Simulation summary

A tellurium monovacancy (VTe) in orthorhombic Ca2SrTe3 in Immm, no. 71 (Wyckoff position 4j (0.5, 0, 0.17)) was studied in r2SCAN+rVV10 with HSE06 band edges (remark: further charges may be stable), where its zero phonon line (electron capture at charge +2) equals 1.24 eV, its relaxation energy (electron capture at charge +2) equals 0.43 eV, its mean phonon energy (electron capture at charge +2) equals 17 meV, its lower bound on the Huang Rhys factor (electron capture at charge +2) equals 24.8, its classical barrier to nonradiative capture (electron capture at charge +2) equals 0.38 eV and its emission peak if radiative (electron capture at charge +2) equals 0.81 eV.
An oxygen monovacancy (VO) in triclinic ordered CaZr0.5Ti0.5SiO5 in P-1, no. 2 (2i site at (0.27, 0.39, 0.11)) was studied in r2SCAN with HSE06 band edges (remark: further charges may be stable), where its zero phonon line (hole capture at charge +1) equals 3.79 eV, its relaxation energy (hole capture at charge +1) equals 1.09 eV, its mean phonon energy (hole capture at charge +1) equals 85 meV, its lower bound on the Huang Rhys factor (hole capture at charge +1) equals 12.8, its classical barrier to nonradiative capture (hole capture at charge +1) equals 1.66 eV and its emission peak if radiative (hole capture at charge +1) equals 2.70 eV.
Within r2SCAN+rVV10 with HSE06 band edges, nitrogen replacing selenium (NSe) in orthorhombic CdCs2Se8Sn3 in P212121, no. 19 (Wyckoff site 4a, x = 0.02, y = 0.11, z = 0.74) (remark: further charges may be stable) is found to have a zero phonon line (electron capture at charge 0) of 1.00 eV, a relaxation energy (electron capture at charge 0) of 0.50 eV, a mean phonon energy (electron capture at charge 0) of 25 meV, a lower bound on the Huang Rhys factor (electron capture at charge 0) of 19.8, a classical barrier to nonradiative capture (electron capture at charge 0) of 0.12 eV and an emission peak if radiative (electron capture at charge 0) of 0.50 eV.
Within HSE, Mo on Ta's site in B-Ta2O5 in C2/c is found to have a zero phonon line (hole capture at charge 0) of 2.84 eV, a relaxation energy (hole capture at charge 0) of 1.04 eV, a mean phonon energy (hole capture at charge 0) of 84 meV, a lower bound on the Huang Rhys factor (hole capture at charge 0) of 12.3, a classical barrier to nonradiative capture (hole capture at charge 0) of 0.79 eV and an emission peak if radiative (hole capture at charge 0) of 1.81 eV.
An arsenic monovacancy (VAs) in trigonal As2BaSr2 in P-3m1, no. 164 was studied in r2SCAN+rVV10 with HSE06 band edges (remark: further charges may be stable), where its zero phonon line (electron capture at charge +2) equals 1.05 eV, its relaxation energy (electron capture at charge +2) equals 0.27 eV, its mean phonon energy (electron capture at charge +2) equals 15 meV, its lower bound on the Huang Rhys factor (electron capture at charge +2) equals 17.9, its classical barrier to nonradiative capture (electron capture at charge +2) equals 0.57 eV and its emission peak if radiative (electron capture at charge +2) equals 0.78 eV.
Within r2SCAN with HSE06 band edges, P on S's site in Na6MgS4 in P63mc (site 2b at 1/3 2/3 0.06) is found to have a zero phonon line (hole capture at charge -1) of 1.88 eV, a relaxation energy (hole capture at charge -1) of 0.64 eV, a mean phonon energy (hole capture at charge -1) of 32 meV, a lower bound on the Huang Rhys factor (hole capture at charge -1) of 20.1, a classical barrier to nonradiative capture (hole capture at charge -1) of 0.60 eV and an emission peak if radiative (hole capture at charge -1) of 1.24 eV.
Within r2SCAN with HSE06 band edges, vanadium replacing lutetium in perovskite lanthanum lutetium oxide is found to have a zero phonon line (electron capture at charge +1) of 3.54 eV, a relaxation energy (electron capture at charge +1) of 1.06 eV, a mean phonon energy (electron capture at charge +1) of 69 meV, a lower bound on the Huang Rhys factor (electron capture at charge +1) of 15.3, a classical barrier to nonradiative capture (electron capture at charge +1) of 1.44 eV and an emission peak if radiative (electron capture at charge +1) of 2.48 eV.
Within HSE, nitrogen replacing oxygen (NO) in cubic perovskite barium stannate is found to have a zero phonon line (hole capture at charge -1) of 2.22 eV, a relaxation energy (hole capture at charge -1) of 0.91 eV, a mean phonon energy (hole capture at charge -1) of 47 meV, a lower bound on the Huang Rhys factor (hole capture at charge -1) of 19.5, a classical barrier to nonradiative capture (hole capture at charge -1) of 0.47 eV and an emission peak if radiative (hole capture at charge -1) of 1.31 eV.
Within r2SCAN with HSE06 band edges, a Fe substitutional on Tm in TmAgSe₂ in #19 (remark: further charges may be stable) is found to have a zero phonon line (electron capture at charge 0) of 1.49 eV, a relaxation energy (electron capture at charge 0) of 0.27 eV, a mean phonon energy (electron capture at charge 0) of 17 meV, a lower bound on the Huang Rhys factor (electron capture at charge 0) of 15.3, a classical barrier to nonradiative capture (electron capture at charge 0) of 1.40 eV and an emission peak if radiative (electron capture at charge 0) of 1.22 eV.
Within r2SCAN with HSE06 band edges, Ni on Zn's site in CdZnS2 in P-4m2 is found to have a zero phonon line (electron capture at charge +1) of 2.12 eV, a relaxation energy (electron capture at charge +1) of 0.33 eV, a mean phonon energy (electron capture at charge +1) of 33 meV, a lower bound on the Huang Rhys factor (electron capture at charge +1) of 10.0, a classical barrier to nonradiative capture (electron capture at charge +1) of 2.43 eV and an emission peak if radiative (electron capture at charge +1) of 1.79 eV.
Within r2SCAN with HSE06 band edges, fluorine replacing oxygen (FO) in tetragonal Ag2BaO2 in I41/amd, no. 141 is found to have a zero phonon line (hole capture at charge 0) of 2.08 eV, a relaxation energy (hole capture at charge 0) of 0.75 eV, a mean phonon energy (hole capture at charge 0) of 24 meV, a classical barrier to nonradiative capture (hole capture at charge 0) of 0.60 eV, an emission peak if radiative (hole capture at charge 0) of 1.34 eV and an emission width at 300 K (hole capture at charge 0) of 0.48 eV.
Cl on O's site in Pb5O4(SO4) in P21/c (site 4e at 0.14 0.67 0.21) was studied in r2SCAN with HSE06 band edges (remark: further charges may be stable), where its zero phonon line (hole capture at charge 0) equals 3.01 eV, its relaxation energy (hole capture at charge 0) equals 1.00 eV, its mean phonon energy (hole capture at charge 0) equals 36 meV, its classical barrier to nonradiative capture (hole capture at charge 0) equals 1.01 eV, its emission peak if radiative (hole capture at charge 0) equals 2.01 eV and its emission width at 300 K (hole capture at charge 0) equals 0.58 eV.
Within r2SCAN with HSE06 band edges, oxygen replacing arsenic (OAs) in rhombohedral As4Ga4SZn in R3m, no. 160 (Wyckoff site 3a, x = 0, y = 0, z = 0.95) is found to have a zero phonon line (hole capture at charge 0) of 1.10 eV, a relaxation energy (hole capture at charge 0) of 0.24 eV, a mean phonon energy (hole capture at charge 0) of 19 meV, a classical barrier to nonradiative capture (hole capture at charge 0) of 0.76 eV, an emission peak if radiative (hole capture at charge 0) of 0.86 eV and an emission width at 300 K (hole capture at charge 0) of 0.27 eV.
Interstitial H in 3R β-CuSCN in R3m was studied in r2SCAN with HSE06 band edges, where its zero phonon line (electron capture at charge 0) equals 2.32 eV, its relaxation energy (electron capture at charge 0) equals 0.36 eV, its mean phonon energy (electron capture at charge 0) equals 89 meV, its classical barrier to nonradiative capture (electron capture at charge 0) equals 2.69 eV, its emission peak if radiative (electron capture at charge 0) equals 1.96 eV and its emission width at 300 K (electron capture at charge 0) equals 0.43 eV.
Within r2SCAN with HSE06 band edges, silicon on the copper site (SiCu) in monoclinic Cu2Se3Si in Cc, no. 9 (Wyckoff site 4a, x = 0.01, y = 0.25, z = 0.5) (remark: further charges may be stable) is found to have a zero phonon line (hole capture at charge -1) of 0.81 eV, a relaxation energy (hole capture at charge -1) of 0.10 eV, an emission peak if radiative (hole capture at charge -1) of 0.71 eV and an emission width at 300 K (hole capture at charge -1) of 0.18 eV.
Within r2SCAN with HSE06 band edges, Cl on O's site in GeAt4O12 in P-1 (site 2i at 0.16 0.24 0.88) is found to have a zero phonon line (hole capture at charge -1) of 1.95 eV, a relaxation energy (hole capture at charge -1) of 0.68 eV, a mean phonon energy (hole capture at charge -1) of 40 meV, a classical barrier to nonradiative capture (hole capture at charge -1) of 0.58 eV, an emission peak if radiative (hole capture at charge -1) of 1.26 eV and an emission width at 300 K (hole capture at charge -1) of 0.48 eV.
Within HSE, oxygen replacing fluorine (OF) in rutile magnesium fluoride in P42/mnm, no. 136 is found to have a zero phonon line (hole capture at charge -1) of 5.20 eV, a relaxation energy (hole capture at charge -1) of 1.80 eV, a mean phonon energy (hole capture at charge -1) of 63 meV, a lower bound on the Huang Rhys factor (hole capture at charge -1) of 28.7, a classical barrier to nonradiative capture (hole capture at charge -1) of 1.61 eV and an emission peak if radiative (hole capture at charge -1) of 3.40 eV.
Carbon replacing nitrogen (CN) in cubic Mg4N12P6S in I-43m, no. 217 was studied in r2SCAN with HSE06 band edges, where its zero phonon line (electron capture at charge 0) equals 3.67 eV, its relaxation energy (electron capture at charge 0) equals 0.83 eV, its mean phonon energy (electron capture at charge 0) equals 98 meV, its lower bound on the Huang Rhys factor (electron capture at charge 0) equals 8.5, its classical barrier to nonradiative capture (electron capture at charge 0) equals 2.41 eV and its emission peak if radiative (electron capture at charge 0) equals 2.83 eV.
Li vacancy in Li4P2S6 in P-3m1 (site 6h at 0.33 0 0.5) was studied in r2SCAN with HSE06 band edges (remark: further charges may be stable), where its zero phonon line (electron capture at charge 0) equals 3.14 eV, its relaxation energy (electron capture at charge 0) equals 0.52 eV, its mean phonon energy (electron capture at charge 0) equals 46 meV, its lower bound on the Huang Rhys factor (electron capture at charge 0) equals 11.3, its classical barrier to nonradiative capture (electron capture at charge 0) equals 3.27 eV and its emission peak if radiative (electron capture at charge 0) equals 2.62 eV.
Molybdenum replacing vanadium (Mo(V)) in strontium vanadate fluorapatite (Sr5V3O12F) was studied in r2SCAN with HSE06 band edges, where its zero phonon line (hole capture at charge 0) equals 4.38 eV, its relaxation energy (hole capture at charge 0) equals 1.36 eV, its mean phonon energy (hole capture at charge 0) equals 71 meV, its lower bound on the Huang Rhys factor (hole capture at charge 0) equals 19.1, its classical barrier to nonradiative capture (hole capture at charge 0) equals 1.69 eV and its emission peak if radiative (hole capture at charge 0) equals 3.03 eV.
An oxygen monovacancy (VO) in orthorhombic dicalcium aluminate in Ima2, no. 46 (Wyck. 8c, x/a = 0.01, y/b = 0.75, z/c = 0.24) was studied in r2SCAN with HSE06 band edges (remark: further charges may be stable), where its zero phonon line (hole capture at charge +1) equals 2.94 eV, its relaxation energy (hole capture at charge +1) equals 1.43 eV, its mean phonon energy (hole capture at charge +1) equals 66 meV, its lower bound on the Huang Rhys factor (hole capture at charge +1) equals 21.8, its classical barrier to nonradiative capture (hole capture at charge +1) equals 0.40 eV and its emission peak if radiative (hole capture at charge +1) equals 1.51 eV.
Fe on Ti's site in anatase TiO2 in I41/amd was studied in r2SCAN with HSE06 band edges (remark: further charges may be stable), where its zero phonon line (electron capture at charge 0) equals 2.10 eV, its relaxation energy (electron capture at charge 0) equals 1.07 eV, its mean phonon energy (electron capture at charge 0) equals 74 meV, its lower bound on the Huang Rhys factor (electron capture at charge 0) equals 14.5, its classical barrier to nonradiative capture (electron capture at charge 0) equals 0.24 eV and its emission peak if radiative (electron capture at charge 0) equals 1.02 eV.
Zirconium replacing scandium (ZrSc) in wolframite-type scandium niobate in P2/c, no. 13 was studied in r2SCAN with HSE06 band edges (remark: further charges may be stable), where its zero phonon line (hole capture at charge 0) equals 4.44 eV, its relaxation energy (hole capture at charge 0) equals 0.83 eV, its mean phonon energy (hole capture at charge 0) equals 82 meV, its lower bound on the Huang Rhys factor (hole capture at charge 0) equals 10.1, its classical barrier to nonradiative capture (hole capture at charge 0) equals 3.93 eV and its emission peak if radiative (hole capture at charge 0) equals 3.61 eV.
Within r2SCAN with HSE06 band edges, Cl on O's site in Na2PdO2 in Immm (remark: further charges may be stable) is found to have a zero phonon line (hole capture at charge 0) of 1.82 eV, a relaxation energy (hole capture at charge 0) of 0.48 eV, a mean phonon energy (hole capture at charge 0) of 58 meV, a lower bound on the Huang Rhys factor (hole capture at charge 0) of 8.3, a classical barrier to nonradiative capture (hole capture at charge 0) of 0.92 eV and an emission peak if radiative (hole capture at charge 0) of 1.34 eV.
Within r2SCAN+rVV10 with HSE06 band edges, chlorine replacing tellurium (ClTe) in sphalerite zinc telluride (remark: further charges may be stable) is found to have a zero phonon line (hole capture at charge -1) of 1.19 eV, a relaxation energy (hole capture at charge -1) of 0.52 eV, a mean phonon energy (hole capture at charge -1) of 18 meV, a classical barrier to nonradiative capture (hole capture at charge -1) of 0.22 eV, an emission peak if radiative (hole capture at charge -1) of 0.68 eV and an emission width at 300 K (hole capture at charge -1) of 0.39 eV.
Within r2SCAN with HSE06 band edges, hydrogen in an interstitial position (H(i)) in monoclinic N3WY in C2/c, no. 15 is found to have a zero phonon line (hole capture at charge 0) of 2.67 eV, a relaxation energy (hole capture at charge 0) of 0.37 eV, a mean phonon energy (hole capture at charge 0) of 86 meV, a lower bound on the Huang Rhys factor (hole capture at charge 0) of 4.3, a classical barrier to nonradiative capture (hole capture at charge 0) of 3.59 eV and an emission peak if radiative (hole capture at charge 0) of 2.30 eV.
Within r2SCAN with HSE06 band edges, nitrogen replacing oxygen (NO) in rhombohedral Bi6O12Se in R-3, no. 148 (site (0.04, 0.16, 0.89), multiplicity 18, Wyckoff letter f) is found to have a zero phonon line (hole capture at charge -1) of 1.68 eV, a relaxation energy (hole capture at charge -1) of 0.88 eV, a mean phonon energy (hole capture at charge -1) of 61 meV, a lower bound on the Huang Rhys factor (hole capture at charge -1) of 14.6 and an emission peak if radiative (hole capture at charge -1) of 0.80 eV.
Titanium replacing niobium (TiNb) in corundum-type Mg4Nb2O9 was studied in r2SCAN with HSE06 band edges (remark: further charges may be stable), where its zero phonon line (electron capture at charge 0) equals 4.17 eV, its relaxation energy (electron capture at charge 0) equals 1.03 eV, its mean phonon energy (electron capture at charge 0) equals 68 meV, its lower bound on the Huang Rhys factor (electron capture at charge 0) equals 15.1, its classical barrier to nonradiative capture (electron capture at charge 0) equals 2.39 eV and its emission peak if radiative (electron capture at charge 0) equals 3.14 eV.
Interstitial F in BaSnF6 in R-3 was studied in r2SCAN with HSE06 band edges, where its zero phonon line (electron capture at charge 0) equals 4.95 eV, its relaxation energy (electron capture at charge 0) equals 2.51 eV, its emission peak if radiative (electron capture at charge 0) equals 2.44 eV and its emission width at 300 K (electron capture at charge 0) equals 0.95 eV.
Within r2SCAN with HSE06 band edges, cobalt replacing silicon (CoSi) in orthorhombic Ba5N6Si2 in P212121, no. 19 (Wyckoff site 4a, x = 0.19, y = 0.63, z = 0.81) (remark: further charges may be stable) is found to have a zero phonon line (electron capture at charge +1) of 1.25 eV, a relaxation energy (electron capture at charge +1) of 0.46 eV, a mean phonon energy (electron capture at charge +1) of 63 meV, a lower bound on the Huang Rhys factor (electron capture at charge +1) of 7.4, a classical barrier to nonradiative capture (electron capture at charge +1) of 0.33 eV and an emission peak if radiative (electron capture at charge +1) of 0.79 eV.
Within r2SCAN+rVV10 with HSE06 band edges, aluminum replacing germanium (AlGe) in orthorhombic germanium diselenide in Fdd2, no. 43 (Wyckoff site 8a, x = 0, y = 0, z = 0) (remark: further charges may be stable) is found to have a zero phonon line (electron capture at charge 0) of 1.72 eV, a relaxation energy (electron capture at charge 0) of 0.32 eV, a mean phonon energy (electron capture at charge 0) of 29 meV, a classical barrier to nonradiative capture (electron capture at charge 0) of 1.51 eV, an emission peak if radiative (electron capture at charge 0) of 1.40 eV and an emission width at 300 K (electron capture at charge 0) of 0.32 eV.
Within DD-RSH-CAM, W on C's site in 4H-SiC in P63mc (site 2b at 1/3 2/3 0.44) (remark: further charges may be stable) is found to have a zero phonon line (hole capture at charge 0) of 1.89 eV, a relaxation energy (hole capture at charge 0) of 0.24 eV, a mean phonon energy (hole capture at charge 0) of 86 meV, a lower bound on the Huang Rhys factor (hole capture at charge 0) of 2.8, a classical barrier to nonradiative capture (hole capture at charge 0) of 2.80 eV and an emission peak if radiative (hole capture at charge 0) of 1.65 eV.